[r2SCAN+U+rVV10] VAgCs₂Cl₆ [C2/m]: mean atomic spin moment of vanadium including its induced spin density = 2 μ_B
[r2SCAN+U] WAlCa₂O₆ [P2₁/c]: mean atomic spin moment of tungsten including its induced spin density = 1 μ_B
[r2SCAN+U] Cu2MgV2O8 [C2/m]: mean atomic spin moment of copper including its induced spin density = 1 μ_B
[r2SCAN meta-GGA] AlTiPd₂ [P4/mmm]: mean atomic spin moment of titanium including its induced spin density = 0.96 μ_B
[r2SCAN meta-GGA] InFeBa₂O₆ [Fm3̄m]: mean atomic spin moment of iron including its induced spin density = 3.08 μ_B
[r2SCAN+rVV10] ReRb₂I₂Br₄ [I4/m]: mean atomic spin moment of rhenium including its induced spin density = 3 μ_B
[r2SCAN meta-GGA] ScFeO₃ [P6₃/mmc]: mean atomic spin moment of iron including its induced spin density = 4.69 μ_B
[r2SCAN meta-GGA] FeMg₄O₅ [P1̄]: mean atomic spin moment of iron including its induced spin density = 3.95 μ_B
[r2SCAN+U+rVV10] MnMgKCl₅ [C2/c]: mean atomic spin moment of manganese including its induced spin density = 5 μ_B
[r2SCAN+U] VK₂F₆ [C2/m]: mean atomic spin moment of vanadium including its induced spin density = 1 μ_B
[r2SCAN meta-GGA] CrRuRh2 [Pmm2]: mean atomic spin moment of chromium including its induced spin density = 1.67 μ_B
[r2SCAN meta-GGA] AgCa₅O₆ [C2/m]: mean atomic spin moment of silver including its induced spin density = 1 μ_B
[r2SCAN+U] MoFeF₅ [C2/c]: mean atomic spin moment of iron including its induced spin density = 4 μ_B, mean atomic spin moment of molybdenum including its induced spin density = 3 μ_B
[r2SCAN meta-GGA] Co2GaAl [Fm-3m]: mean atomic spin moment of cobalt including its induced spin density = 0.48 μ_B
[r2SCAN meta-GGA] CrSmS₃ [Pnma]: mean atomic spin moment of chromium including its induced spin density = 3 μ_B
[r2SCAN meta-GGA] FeAg₂GeS₄ [I4̄]: mean atomic spin moment of iron including its induced spin density = 4 μ_B